Calculated properties

With r2SCAN meta-GGA, we obtain for Ca1 Ga1 Ni1 Si1 in R3m, #160 an electric field gradient V_zz at Ca of -1.25 ×10²¹ V/m², an EFG asymmetry parameter η at the Ca site of 0.00, a magnitude of C_Q(Ca) of 1.23 MHz, a highest NQR transition frequency for Ca of 0.264 MHz, an electric field gradient V_zz at Ni of 1.08 ×10²¹ V/m² and an EFG asymmetry parameter η at the Ni site of 0.00. With r2SCAN meta-GGA, we obtain for FeRh4IrPt2 in P2/m an ω_p of 4.82 eV, a root mean square (RMS) electron velocity on the Fermi surface of 3.55 ×10⁵ m/s, a ρ_0λ product of 8.55 ×10⁻¹⁶ Ω m², a smallest principal plasma frequency of 2.67 eV, a largest intraband plasma frequency of 6.61 eV and a ρλ along the most favorable axis of 4.93 ×10⁻¹⁶ Ω m². Calculations on the N_{As} defect in 2H-indium(III) arsenide (at the defect's most favorable μ limit) with r2SCAN+rVV10 with HSE06 band edges yield an E_f(q = 0, E_F = E_VBM) of 1.69 eV and an E_f(q = -1, E_F = E_VBM) of 3.15 eV. Calculations on Cl2 F1 In1 V1 in P4/mmm, #123 with r2SCAN+U yield a mean local plus induced spin moment per V atom of 3 μB. Calculations on Ge1 Sc2 Se6 Si1 in R3, #146 ((0001) in-plane biaxial strain of -4.5%) with HSE06+D3(BJ) yield a softest optical mode frequency at q = 0 (negative if unstable) of 95.05 1/cm. With r2SCAN+rVV10, we obtain for BaZnSiS4 in Fdd2 a formation enthalpy of -1.41 eV/atom. With r2SCAN meta-GGA, we obtain for the 99Ru Mössbauer spectrum of MoRuSi in Pnma a chemical isomer shift of Ru relative to ruthenium metal of -0.19 mm/s, a ruthenium nuclear quadrupole coupling e²Qq of 0.12 mm/s, an electric field gradient V_zz at Ru of 1.61 ×10²¹ V/m² and an EFG asymmetry parameter η at the Ru site of 0.65. With r2SCAN+rVV10, we obtain for C6H4KN3O3S in P212121 a 2p orbital population per N atom (occupied states) of 3.0, a centroid of the occupied N 2p PDOS (E_VBM = 0) of -5.51 eV, a 1s orbital population per H atom (occupied states) of 0.7, a centroid of the occupied H 1s PDOS (E_VBM = 0) of -5.80 eV, a 3p orbital population per S atom (occupied states) of 1.5 and a centroid of the occupied S 3p PDOS (E_VBM = 0) of -6.50 eV. Calculations on Ba1 O8 Sn1 V2 in P-3m1, #164 with HISS+SOC (remark: doubtful) yield a harmonic average of the effective mass of holes over crystal directions of 1.917 m0. Calculations on Sr6CaHf(BO3)6 in R-3 with r2SCAN meta-GGA yield a volume of 12.7 Å^3/atom. Calculations on the (110) face of Cu2 Zn1 Zr1 in Fm-3m, #225 (8.7-Å-thick slab) with r2SCAN meta-GGA yield an E_surf of 1.81 J m⁻². With r2SCAN+U+rVV10, we obtain for Cl5 Co1 Rb3 in I4/mcm, #140 a net spin moment of 0.00 μ_B/atom. With r2SCAN meta-GGA, we obtain for Hg2 Mo2 O7 in P2/c, #13 an average Bader volume of Hg of 25.1 Å3, an average Bader volume of Mo of 9.1 Å3 and an average Bader volume of O of 14.1 Å3. Calculations on Ag1 Cl6 Hf1 K1 in P-31c, #163 with r2SCAN+rVV10 yield a K_0 of 18 GPa. Calculations on AlSeI in C2/m with DD-r2SCANH yield a calculated minimum direct energy gap of 3.847 eV. With GGA-PBEsol, we obtain for HfZr3O8 in C2/m a harmonic average of the effective mass of holes over crystal directions of 1.946 m0. Calculations on Al1 Cr1 F6 In1 in C2, #5 with r2SCAN+U and HSE06 (remark: signs depend on the cell's orientation) yield a piezoelectric tensor component e34 of 0.07 C/m2 and a piezoelectric tensor component e36 of 0.15 C/m2. With r2SCAN meta-GGA, we obtain for Na2Mn(NH2)4 in P21/c an elastic stiffness constant C44 of 12.1 GPa, an elastic stiffness constant C55 of 10.6 GPa, an elastic stiffness constant C66 of 11.6 GPa, an elastic stiffness constant C15 of 0.4 GPa, an elastic stiffness constant C25 of 1.8 GPa and an elastic stiffness constant C35 of -1.3 GPa. With r2SCAN meta-GGA, we obtain for Au1 O6 Rh1 Sr2 in C2/m, #12 an elastic stiffness constant C46 of 1.7 GPa. Calculations on Cd2Hg2SSe2Te in Amm2 with PET-OMat-S (machine-learned potential) yield a formation enthalpy of -0.35 eV/atom. With r2SCAN+rVV10, we obtain for cubic Si(100) covered by cubic NbN(100) a shortest nearest-neighbor distance across the interface of 1.80 Å and an interfacial dipole energy of -1.87 eV. Calculations on Cs1 O3 Se1 Tl1 in P-3m1, #164 with HSE06 hybrid DFT yield a calculated band-gap energy of 3.84 eV. With r2SCAN meta-GGA, we obtain for Fe1 Pt1 Rh2 in P4/mmm, #123 a formation enthalpy of -0.21 eV/atom. Calculations on Ba1 La3 Mn4 O12 in Im-3m, #229 with HSE06 hybrid DFT yield a magnitude of the largest Mn magnetic moment within atomic spheres of 3.32 μB.